Simulation summary

According to r²SCAN, Au9Ag2Ca (space group R-3m, rhombohedral) has an electric field gradient Vzz at Ca of 2.38 ×10²¹ V/m², an EFG asymmetry (Ca) of 0.00, a size of the Ca NMR quadrupolar coupling CQ of 2.35 MHz, a highest Ca NQR frequency of 0.503 MHz, an electric field gradient Vzz at Ag of -1.17 ×10²¹ V/m² and an EFG asymmetry (Ag) of 0.00.
At the r²SCAN level, YCmV2O8 (space group I-4m2, tetragonal) shows an electric field gradient Vzz at Y of 2.48 ×10²¹ V/m² and an EFG asymmetry (Y) of 0.00.
According to r²SCAN, PtZnY2O6 (space group P2_1/c, monoclinic) has an electric field gradient Vzz at Y of -8.68 ×10²¹ V/m², an EFG asymmetry (Y) of 0.48, an electric field gradient Vzz at Zn of -1.63 ×10²¹ V/m², an EFG asymmetry (Zn) of 0.83, a size of the Zn NMR quadrupolar coupling CQ of 4.81 MHz and a highest Zn NQR frequency of 1.31 MHz.
At the r2SCAN+U level, MnSO4F (space group P-1, triclinic) shows an electric field gradient Vzz at S of -2.17 ×10²¹ V/m², an EFG asymmetry (S) of 0.28, a size of the S NMR quadrupolar coupling CQ of 3.64 MHz, a highest S NQR frequency of 1.84 MHz, an electric field gradient Vzz at F of 13.4 ×10²¹ V/m² and an EFG asymmetry (F) of 0.19.
At the r²SCAN level, RhCo5Sc6 (space group Cmmm, orthorhombic) shows an electric field gradient Vzz at Rh of -2.80 ×10²¹ V/m² and an EFG asymmetry (Rh) of 0.02.
According to r²SCAN, Rb2CaF4 (space group I4/mmm) has an electric field gradient Vzz at Rb of -3.12 ×10²¹ V/m², an EFG asymmetry (Rb) of 0.00, a size of the Rb NMR quadrupolar coupling CQ of 10.1 MHz, a highest Rb NQR frequency of 5.03 MHz, an electric field gradient Vzz at Ca of -0.037 ×10²¹ V/m² and an EFG asymmetry (Ca) of 0.00.
At the r²SCAN level, Zn5Ag3Ca2 (space group P-4m2, tetragonal) shows an electric field gradient Vzz at Ca of 1.56 ×10²¹ V/m², an EFG asymmetry (Ca) of 0.18, a size of the Ca NMR quadrupolar coupling CQ of 1.54 MHz and a highest Ca NQR frequency of 0.329 MHz.
At the r2SCAN+rVV10 level, Ag4NaBr6 (space group Amm2, orthorhombic) shows an electric field gradient Vzz at Na of 0.36 ×10²¹ V/m², an EFG asymmetry (Na) of 0.69, a size of the Na NMR quadrupolar coupling CQ of 0.910 MHz and a highest Na NQR frequency of 0.490 MHz.